Calculated properties

La2Au in Pnma, (001) surface by DFT-r2SCAN → r2SCAN molecular adsorption energy of NH3 -0.77 eV